With r²SCAN, we obtain for monoclinic PaO(PO4) in C2/c, No. 15 a CBM effective mass of 39.00 mₑ.
Calculations on orthorhombic AgCrZrSe4 in Imma, No. 74 with r²SCAN yield an incompressibility of 68 GPa.
With HISS, we obtain for monoclinic CaMnCl5 in C2/c, No. 15 a highest spin magnetic moment among all atomic sites of 3.892 μB.
With r²SCAN+U, we obtain for MnNb3O8 in Cm a per-atom electron population of the occupied Mn(3d) states of 5.1, a VBM-referenced center of mass of the occupied Mn 3d partial DOS of -3.94 eV, a per-atom electron population of the occupied Nb(4d) states of 2.6, a VBM-referenced center of mass of the occupied Nb 4d partial DOS of -6.46 eV, a per-atom electron population of the occupied O(2p) states of 4.9 and a VBM-referenced center of mass of the occupied O 2p partial DOS of -5.66 eV.
Calculations on a complex of a F-on-O substitution and a Mg-on-Si substitution (F_O–Mg_Si) in α-quartz SiO2 in P3221, No. 154 with r²SCAN (remark: F_O–Mg_Si(-3) may not be converged; at or just beyond a band edge in HSE06) yield a trap level E_t − E_v (3−/1−) of 6.92 eV.
Calculations on rhombohedral Na2TlPuI6 in R3, No. 146 with r²SCAN+rVV10 yield a ΔE_hull of 28 meV/atom, an atomization energy per atom of 2.97 eV atom⁻¹, a density ρ of 5.10 g/cc and a formation energy per atom including spin-orbit coupling of -1.231 eV atom⁻¹.
With r²SCAN+rVV10, we obtain for InPO4(010) on a Ca2SiO4(100) substrate an interface separation energy of 1.30 J/m^2, a shortest film–substrate distance of 2.21 Å and an interface dipole Δ of 2.42 eV.
Calculations on Sc6Au2ON in Fm-3m with r²SCAN yield a V_zz(Sc) of -3.25 ×10²¹ V/m², a η of the EFG at Sc of 0.00, a magnitude of the Sc quadrupole coupling constant of 17.3 MHz, a highest NQR transition frequency for Sc of 3.70 MHz, a V_zz(Au) of 0.00 ×10²¹ V/m² and a V_zz(O) of 0.00 ×10²¹ V/m².
Calculations on monoclinic InGa3Al4N2P6 in Cm, No. 8 with r²SCAN yield a ΔE_f of -0.40 eV atom⁻¹.
Calculations on trigonal Cd2Al2Te5 in P-3m1, No. 164 with r²SCAN yield a computed E_g^dir of 0.512 eV.
Calculations on CoZnGa in P4/nmm (j: 0.2, double counting: fixed, bands: pbesol, kelvin: 600) with PBEsol+DMFT at 600 K with J = 0.2 eV and a fixed double counting yield a relative DMFT spectral weight of the magnetic ions at the poorer gap edge (taken as 0 for no gap or a gap set by a wide band) of 0.00 %.
Calculations on monoclinic KTl3Pu2Se6 in C2/m, No. 12 with r²SCAN+rVV10 yield a ΔE_hull of 49 meV/atom, an atomization energy per atom of 3.79 eV atom⁻¹, a density ρ of 7.42 g/cc and a formation energy per atom including spin-orbit coupling of -1.133 eV atom⁻¹.
Calculations on ZnO2 in Pa-3 (+3% uniaxial strain along [111], other dimensions held) with PBEsol yield a computed E_g^dir of 2.211 eV.
Calculations on monoclinic Na2HgSiS2Se2 in C2, No. 5 with PET-OMAD-S+D3(BJ) (machine-learned potential) yield a Voigt–Reuss–Hill shear modulus of 13.55 GPa, an E_VRH of 36.41 GPa, a Hill-averaged Poisson ratio of 0.344, a longitudinal wave speed c_L in a polycrystal of 3.474 km/s, an isotropic aggregate V_S of 1.696 km/s and a Debye characteristic temperature from elastic data of 202.8 K.
With r²SCAN, we obtain for tetragonal YCuZnSi2 in I-4m2, No. 119 a ratio of absorption cross-section to particle volume for a small sphere suspended in water at wavelengths of 400 to 700 nm of 13 μm²/μm³ and a ratio of absorption cross-section to particle volume for a small sphere suspended in water at wavelengths of 700 to 1350 nm of 5.8 μm²/μm³.
Calculations on Ca4BiSbS in Cmcm with r²SCAN+rVV10 yield a magnitude of the Sb quadrupole coupling constant of 155 MHz, a highest NQR transition frequency for Sb of 46.4 MHz, a V_zz(S) of 4.28 ×10²¹ V/m², a η of the EFG at S of 0.00, a magnitude of the S quadrupole coupling constant of 7.19 MHz and a highest NQR transition frequency for S of 3.59 MHz.